Calculated properties

r2SCAN+rVV10 predicts that As2P (#8) has an electron band mass of 0.34 m₀.
GAM predicts that hafnium silicate (#141) (uniaxial strain ∥ [001]: +0.5%) (remark: doubtful) has an electron band mass of 3.53 m₀.
LDA predicts that Ge4Sn2STe5 (#156) (remark: doubtful: the gap is so narrow that the bands may be inverted) has an electron band mass of 0.15 m₀.
r2SCAN+rVV10 gives C14H12Br2HgN2O4 (#15) an electron band mass of 2.30 m₀.
r2SCAN+U gives Ni2CoTeO6 (#146) an electron band mass of 0.42 m₀.
r2SCAN+U predicts that CoMnPa2O8 (#82) has an electron band mass of 7.60 m₀.
mBEEF gives anatase titanium dioxide (sheared by +1.12% between the [001] and [100] axes) an electron band mass of 0.66 m₀. Experimentally, unstrained TiO2 (anatase, I41/amd) has an electron mass of 1 m_e (single crystal).
r²SCAN gives Ga2Al4P5As (#8) (under biaxial strain of +3% in the (001) plane, other dimensions fixed) an electron band mass of 0.37 m₀.